Computed values

According to LDA, VCr₃Al₅ (space group Imm2, no. 44) has a net magnetic moment μ of 0.19 μB per atom.